Computed values

| Compound | Symmetry | System | Theory | Remark | Result | experiment |
|---|---|---|---|---|---|---|
| Ca<sub>5</sub>Se<sub>4</sub>Te | I4/m | - | r²SCAN | - | lattice constant a 9.525 Å; lattice constant c 6.043 Å; density 3.901 g/cm³; mean distance to the nearest neighbour 2.943 Å; mean distance from Ca to its 6 nearest neighbours 3.016 Å | - |
| TiZrK<sub>2</sub>O<sub>6</sub> | Cm | +1.6% uniaxial strain along [100] | HSE06 | - | volume 13.5 Å³/atom | - |
| Ag<sub>2</sub>Pd<sub>3</sub>Ca<sub>4</sub> | C2/m | - | r²SCAN | - | formation energy -0.47 eV/atom | - |
| CaSb<sub>3</sub>Se<sub>6</sub> | P2<sub>1</sub>/m | - | r²SCAN+rVV10 | - | elastic constant (C46) 5.8 GPa | - |
| rock-salt magnesium selenide | - | at 1.5 GPa | HSE06 | - | calculated band gap 2.70 eV | MgSe (zinc blende, F-43m) at ambient pressure: band gap = 4.05 eV (300 K) |
| NdK<sub>3</sub>As<sub>2</sub>S<sub>8</sub> | C2/c | - | r²SCAN+rVV10 | - | elastic constant (C11) 38.0 GPa; elastic constant (C12) 11.7 GPa; elastic constant (C13) 15.5 GPa; elastic constant (C22) 27.9 GPa; elastic constant (C23) 9.6 GPa; elastic constant (C33) 42.8 GPa | - |
| Zn<sub>11</sub>Ca<sub>3</sub> | Immm | - | PBEsol | - | bulk modulus 65 GPa | - |
| MgHg3S4 | P-43m | Ce on Hg's site | r²SCAN+rVV10 with HSE06 band edges | further charges may be stable | emission width at 300 K (electron capture at charge +2) 0.30 eV | - |
| Zn<sub>2</sub>BeVNb<sub>4</sub> | I4/mcm | - | r²SCAN | - | magnetic moment 0.00 μB/atom | - |
| Al3GaS4F4 | P3m1 | - | PET-MAD-S 1.6+D3(BJ) (machine-learned potential) | - | shear modulus (Hill average) 22.26 GPa; Young's modulus (Hill average) 55.90 GPa; elastic constant C11 102.7 GPa; elastic constant C12 35.77 GPa; elastic constant C13 17.97 GPa; elastic constant C33 39.38 GPa | - |
| La2Mg3Ag | Pmm2 | - | r²SCAN | - | bulk modulus 38 GPa | - |
| SnIr<sub>4</sub>Ta(001) | I4/mmm | - | r²SCAN | - | surface energy 0.19 J/m2 | - |
| Si3N4 | P63/m | Ge migration by the interstitial mechanism, β-phase, charge +2 | r²SCAN | - | migration barrier (along [0 0 1]) 0.01 eV | - |
| OsNa<sub>3</sub>Br<sub>8</sub> | C222 | - | HSE06 | - | calculated least direct gap 0.34 eV | - |
| U<sub>3</sub>SrK<sub>4</sub>O<sub>12</sub> | Im-3m | electron transport | r²SCAN with spin–orbit coupling | The undoped crystal's own electrons and holes change the coefficient by 10 μV/K or more up to 10¹⁸ per cm³ at 900 K, and the second set's often at heavier doping and lower temperature too. Those values hang on the gap, and on giving electrons and holes the same relaxation time. r2SCAN usually makes a gap too narrow; The electrons are so heavy that they may hop rather than move in bands, which the calculation assumes | Seebeck coefficient at 300 K (doping 1e+18 per cm³) -767 μV/K; Seebeck coefficient at 300 K (doping 1e+19 per cm³) -568 μV/K; Seebeck coefficient at 300 K (doping 1e+20 per cm³) -370 μV/K; Seebeck coefficient at 300 K (doping 1e+21 per cm³) -175 μV/K | - |
| rhombohedral silver bismuth diselenide | - | Se-site F (FSe), in the growth that favours it most | r²SCAN with HSE06 band edges | - | formation energy with Fermi level at valence band top (charge +1) 0.54 eV; formation energy with Fermi level at valence band top (charge 0) 1.26 eV; formation energy with Fermi level at valence band top (charge -1) 2.13 eV | - |
| olivine-type Mg<sub>2</sub>GeS<sub>4</sub> | - | Mg-on-Ge antisite defect (MgGe) | r²SCAN with HSE06 band edges | further charges may be stable | transition level above valence band (+2/-1) 1.10 eV; transition level below conduction band (+2/-1) 2.40 eV; transition level above valence band (-1/-2) 1.40 eV; transition level below conduction band (-1/-2) 2.10 eV | - |
| MnSiON | Pca21 | - | r²SCAN | - | volume 11.2 Å³/atom | - |
| MnCrZr | Pm | - | r²SCAN | - | magnetisation 0.004 T; spin polarisation at Fermi level -23 % | - |
| tin(IV) sulfide (SnS<sub>2</sub>) | R-3m | - | r²SCAN+rVV10 | - | bulk over shear modulus 1.58; longitudinal sound speed 3.86 km/s; transverse sound speed 2.26 km/s; mean sound speed 2.51 km/s; Debye temperature 262 K; minimum lattice thermal conductivity 0.57 W/(m K) | - |
| C<sub>10</sub>H<sub>8</sub>N<sub>6</sub> | P2<sub>1</sub> | at 1.5 GPa | HISS | - | calculated band gap 5.19 eV | - |
| Zr2AlSi | P21/m | - | r²SCAN | - | resistivity times mean free path along worst axis 33.5 ×10⁻¹⁶ Ω m² | - |
| Pd<sub>3</sub>Y<sub>5</sub>(11-22) | P6<sub>3</sub>/mcm | - | r²SCAN | - | surface energy 1.00 J/m2 | - |
| lithium aluminum nitride (Li<sub>3</sub>AlN<sub>2</sub>) | Ia-3 | Li-site Tm (TmLi) | r²SCAN with HSE06 band edges | further charges may be stable | unpaired electrons outside 4f shells (charge +2) 0.00; unpaired electrons outside 4f shells (charge +1) 1 | - |